First-principles data

A chemically disordered alloy of NiZn0.238Sc0.762Sb (F-43m, no. 216) was studied in r²SCAN, where its mixing enthalpy equals 34.2 meV/atom, its alloy interaction parameter equals 0.566 eV per shared site, its mass per unit volume equals 6.91 g/cm^3 and its unit-cell volume increase over the Vegard value equals 0.9 %. Within r²SCAN, a chemically disordered alloy of In0.25Dy0.75TaO4 (P2/c, no. 13) is found to have a mixing enthalpy of 16.1 meV/atom, an alloy interaction parameter of 0.515 eV per shared site, a mass per unit volume of 8.89 g/cm^3 and a unit-cell volume increase over the Vegard value of 1.1 %. Within r²SCAN, a chemically disordered alloy of BaSrO (Ba content 24.6%) (Fm-3m, no. 225) is found to have a mixing enthalpy of 21.1 meV/atom, an alloy interaction parameter of 0.227 eV per shared site, a mass per unit volume of 5.29 g/cm^3 and a unit-cell volume increase over the Vegard value of 0.3 %. A random alloy of Sn0.619Ti0.381O2 (P42/mnm) was studied in r²SCAN, where its mixing enthalpy equals 24.5 meV/atom, its alloy interaction parameter equals 0.311 eV per shared site, its mass per unit volume equals 5.97 g/cm^3 and its unit-cell volume increase over the Vegard value equals 0.4 %. A chemically disordered alloy of CdMgSe (Cd content 63.6%) (P63mc, no. 186) was studied in r2SCAN+rVV10, where its mixing enthalpy equals 2.5 meV/atom, its alloy interaction parameter equals 0.021 eV per shared site, its mass per unit volume equals 4.81 g/cm^3 and its unit-cell volume increase over the Vegard value equals -0.1 %. Within r2SCAN+U, a chemically disordered alloy of NiCoGeO4 (Fd-3m, no. 227) is found to have a mixing enthalpy of 1.6 meV/atom, an alloy interaction parameter of 0.022 eV per shared site, a net spin magnetic moment per atom of 0.00 μB per atom, a mass per unit volume of 5.93 g/cm^3 and a unit-cell volume increase over the Vegard value of 0.0 %. Within r²SCAN, a chemically disordered alloy of Mg0.625Zn0.375SiP2 (I-42d, no. 122) is found to have a mixing enthalpy of 11.8 meV/atom, an alloy interaction parameter of 0.201 eV per shared site, a mass per unit volume of 2.67 g/cm^3 and a unit-cell volume increase over the Vegard value of 0.1 %. A chemically disordered alloy of Cu0.5Ag0.5InTe2 (I-42d, no. 122) was studied in r2SCAN+rVV10, where its mixing enthalpy equals 4.3 meV/atom, its alloy interaction parameter equals 0.068 eV per shared site, its mass per unit volume equals 5.99 g/cm^3 and its unit-cell volume increase over the Vegard value equals -0.1 %. Within r2SCAN+rVV10, a chemically disordered alloy of Ca4Bi0.467As1.533O (I4/mmm, no. 139) is found to have a mixing enthalpy of 9.7 meV/atom, an alloy interaction parameter of 0.189 eV per shared site, a mass per unit volume of 3.96 g/cm^3 and a unit-cell volume increase over the Vegard value of 0.3 %. Within r²SCAN, a chemically disordered alloy of Be0.625Zn0.375SiN2 (Pna21, no. 33) is found to have a mixing enthalpy of 43.9 meV/atom, an alloy interaction parameter of 0.750 eV per shared site, a mass per unit volume of 3.94 g/cm^3 and a unit-cell volume increase over the Vegard value of 0.7 %. Within r²SCAN, a random alloy of AlP0.492As0.508 (F-43m) is found to have a mixing enthalpy of 5.1 meV/atom, an alloy interaction parameter of 0.041 eV per shared site, a mass per unit volume of 3.07 g/cm^3 and a unit-cell volume increase over the Vegard value of -0.1 %. A chemically disordered alloy of Lu0.375Sc0.625VO4 (I41/amd, no. 141) was studied in r²SCAN, where its mixing enthalpy equals 4.2 meV/atom, its alloy interaction parameter equals 0.107 eV per shared site, its mass per unit volume equals 4.77 g/cm^3 and its unit-cell volume increase over the Vegard value equals 0.1 %. A random alloy of In0.625Mo0.375P (F-43m) was studied in r2SCAN+rVV10 (remark: The cell didn't keep the structure that is given, since its atoms lie 0.42 Å (rms) from their sites, so its values are those of a distorted form), where its mixing enthalpy equals 61.6 meV/atom, its alloy interaction parameter equals 0.526 eV per shared site, its mass per unit volume equals 5.08 g/cm^3 and its unit-cell volume increase over the Vegard value equals -2.7 %. A chemically disordered alloy of LuV0.375Ni0.625O3 (Pnma, no. 62) was studied in r2SCAN+U, where its mixing enthalpy equals -94.0 meV/atom, its alloy interaction parameter equals -2.006 eV per shared site, its net spin magnetic moment per atom equals 0.27 μB per atom, its mass per unit volume equals 8.62 g/cm^3 and its unit-cell volume increase over the Vegard value equals 2.0 %. A chemically disordered alloy of BaSrNb5O9 (P4/mmm, no. 123) was studied in r²SCAN, where its mixing enthalpy equals 0.8 meV/atom, its alloy interaction parameter equals 0.027 eV per shared site, its mass per unit volume equals 6.57 g/cm^3 and its unit-cell volume increase over the Vegard value equals 0.0 %. Within r²SCAN, a random alloy of SrNb0.75Ti0.25O3 (Pm-3m) is found to have a mixing enthalpy of -15.4 meV/atom, an alloy interaction parameter of -0.411 eV per shared site, a mass per unit volume of 5.64 g/cm^3 and a unit-cell volume increase over the Vegard value of -0.3 %.